{"compound": "Pd6AuIn", "space_group": "No. 12", "method": "r²SCAN", "formation energy from the elements [eV atom⁻¹]": -0.29}
{"compound": "BaMg5Pt2", "space_group": "No. 71", "method": "r²SCAN", "remark": "metallic, and in good metals electrons carry most of the heat", "bulk/shear modulus ratio": 2.05, "longitudinal sound velocity [km/s]": 3.68, "transverse sound velocity [km/s]": 2.00, "Debye sound velocity vD [km/s]": 2.23, "TD [K]": 232, "lower limit of lattice thermal conductivity [W/(m·K)]": 0.52}
{"compound": "niobium disilicide (NbSi2)", "space_group": "No. 63", "system": "-1.2% biaxial strain in the (001) plane", "method": "GGA-PBEsol", "lowest zone-center optical phonon frequency (negative if imaginary) [1/cm]": 88.53}
{"compound": "calcite-type FeBO3", "space_group": "R-3c", "method": "AM05", "remark": "in its own antiferromagnetic order", "net magnetization [μB per atom]": 0.00}